First-principles data

tetragonal BeZnSi₂P₄ (space group I4̄), at 600 K | DFT (r2SCAN) | cubic forces at classical thermal displacements percent of harmonic: 20 | four phonon percent of heat carrying phonons scattering: 11 | tunnelling percent of conductivity: 1
rhombohedral CaCdS₂ (space group R3̄m) | r²SCAN+rVV10 | calculated band gap: 3.01 eV
La2Ni3Si2 (space group C2/m), (001) surface, 11.9 Å film | DFT (r2SCAN) | density of states within about 0.2 eV of the Fermi level: 0.662 states/eV per atom
ZnBeS2 (space group Cm) | DFT (r2SCAN) | spontaneous polarisation: 70.2 μC/cm² | switching barrier upper bound: 226 meV/atom | polar well depth upper bound: 129 meV/atom | ideal switching field upper bound: 79.4 MV/cm | non-polar reference's energy above the crystal: 129 meV/atom
rhombohedral KNdS₂ (space group R3̄m), at 300 K | r²SCAN+rVV10 | cubic forces at classical thermal displacements percent of harmonic: 21 | four phonon percent of heat carrying phonons scattering: 8 | tunnelling percent of conductivity: 2
monoclinic NiRu₃As₆P₂ (space group P2/m) | DFT (r2SCAN) | mean Bader basin volume (Ni): 11.3 Å³ | mean Bader basin volume (Ru): 15.2 Å³ | mean Bader basin volume (As): 17.4 Å³ | mean Bader basin volume (P): 15.8 Å³
Ba4P2Se (space group I41/amd) | r²SCAN+rVV10 | electron mass (in the ab plane): 0.39 m_e | electron mass (along c): 0.52 m_e
orthorhombic Ti₂NbP (space group Pnma) | DFT (r2SCAN) | volume: 15.6 Å³ per atom
tetragonal copper cadmium germanium selenide, Sn_Cu center, 1 in 8 | DFT (r2SCAN) | substitution energy: 1.90 eV
MnAgAuZn (space group F-43m) | DFT (r2SCAN) | states at Fermi level with spin-orbit coupling: 0.35 per eV per atom
tetragonal PrRhIn₅ (space group P4/mmm), dilute Se solute | DFT (r2SCAN) (remark: it replaces In) | heat of solution at saturation: 1.94 eV | change of volume: 2.4 Å³ per solute atom
rhombohedral Nb₃P₆TeO₂₄ (space group R3) | r²SCAN shifted to the HSE06 gap | calculated onset above band gap: 0.01 eV | onset of direct absorption at 10 per μm: 1.14 eV | direct absorption at 589 nm: 0.00 per μm | efficiency of an ideal solar cell 0.5 μm thick by direct absorption: 18.9 %
hexagonal La2O3 (space group P-3m1), Ge on La's site next to N on O's site | DFT (r2SCAN) (remark: Ge_La–N_O(+6) may not be converged; the host may rearrange around N_O(+5); N_O(+5) may not be converged) | binding energy (positive if they attract) (Ge_La(+1) + N_O(+5) → Ge_La–N_O(+6)): 0.60 eV
KLiMoO4 (space group Cc) | r²SCAN shifted to the HSE06 gap | refractive index at long wavelengths: 1.74 | electronic permittivity: 3.01 | refractive index at 589 nm: 1.77 | birefringence at long wavelengths: 0.005 | birefringence at 589 nm: 0.005 | Abbe number: 34
Be2CuGaSe4 (space group I-42m) | DFT (r2SCAN) | lowest optical phonon at the zone centre (negative if imaginary): 97.85 cm⁻¹
orthorhombic KTlInTaSe₄ (space group I222) | DFT (PBEsol) | calculated smallest direct gap: 1.746 eV
amorphous Zr–Al–O (18.2 at.% Zr, 18.2 at.% Al and 63.6 at.% O), Brᵢ center, mean over sites | hybrid DFT (HSE06) (remark: this method missed its lab check; a learned potential made the glass; only 3 of 6 sites gave a value) | vertical level above valence band (charge -1 to 0): 0.30 eV | vertical level below conduction band (charge -1 to 0): 4.99 eV
tetragonal BaAg₂SnGe (space group I4mm) | DFT (r2SCAN) (remark: metallic, and in good metals electrons carry most of the heat) | bulk over shear modulus: 2.01 | longitudinal sound speed: 3.67 km/s | transverse sound speed: 2.01 km/s | mean sound speed: 2.24 km/s | Debye temperature: 228 K | minimum lattice thermal conductivity: 0.50 W/(m K)
orthorhombic Zn₃In₅ (space group Cmmm) | DFT (r2SCAN) | width of hyperbolic range: 0.00 eV | mean interband ε2 from 800 to 2500 nm: 57
monoclinic Bi₂In₄S₉ (space group P2₁/m) | r²SCAN + SOC | undoped conductivity over relaxation time (900 K): 0.00016 ×10¹⁸ per Ω m s
monoclinic BiMgVO₅ (space group P2₁/c), Pb_Bi center, in the growth that favours it most | r²SCAN with HSE06 band edges | formation energy with Fermi level at valence band top (charge 0): 1.22 eV | formation energy with Fermi level at valence band top (charge -1): 2.62 eV
orthorhombic BaSc₂S₄ (space group Pnma) | DFT (r2SCAN) | nearest neighbours (Sc–S): 2.54 Å | nearest neighbours (Ba–S): 3.13 Å
tetragonal Hf₄NbC₄ (space group I4/m) | DFT (r2SCAN) | states at Fermi level with spin-orbit coupling: 0.46 per eV per atom | cohesive energy with spin-orbit coupling: 7.67 eV/atom
monoclinic BaZrV₂O₈ (space group C2/m) | DFT (r2SCAN) | mean electron effective mass: 1.20 electron masses
amorphous InGaZnO4, Mg on Zn's site | hybrid DFT (HSE06) (remark: this method failed its lab check; a learned potential made the glass; the carrier often lies away from the defect) | standard deviation over sites of the transition level above valence band (+1/0): 0.16 eV
tetragonal NaSr₂UF₈ (space group I4/mmm) | r²SCAN+U | net magnetic moment: 0.25 μB per atom
monoclinic Ca₂AlVO₅ (space group Cm) | r²SCAN+U and HSE06 | elastic constant (C44): 69.7 GPa | elastic constant (C55): 87.0 GPa | elastic constant (C66): 70.8 GPa | elastic constant (C15): 4.3 GPa | elastic constant (C25): 16.8 GPa | elastic constant (C35): 2.8 GPa
tetragonal SrAu₂Al₂ (space group P4/nmm) | DFT (r2SCAN) | states at Fermi level with spin-orbit coupling: 0.45 per eV per atom
orthorhombic strontium scandate (SrSc₂O₄) (space group Pnma), N_O center, site 4c at 0.29 0.25 0.84 | hybrid DFT (HSE06) (remark: further charges may be stable) | transition level above valence band (+3/+2): 0.16 eV | transition level below conduction band (+3/+2): 4.99 eV | transition level above valence band (+2/0): 0.90 eV | transition level below conduction band (+2/0): 4.25 eV | transition level above valence band (0/-1): 1.93 eV | transition level below conduction band (0/-1): 3.22 eV
In5Sn7 (space group Pmm2) | DFT (r2SCAN) | unscreened plasma energy of free electrons: 7.52 eV | least unscreened plasma energy over polarisations: 6.73 eV | lowest plasmon: 12.30 eV | plasmonic quality −ε1/ε2 at 633 nm: 1.8 | sunlight absorbed by an opaque piece: 11 % | daylight through a 10 nm film: 11 %
trigonal MoCr₃Al₂C₂ (space group P3m1) | TM | volume: 11.4 Å³ per atom
CeCo2Si2 (space group I4/mmm) | DFT (r2SCAN) | net magnetic moment: 0.09 μB per atom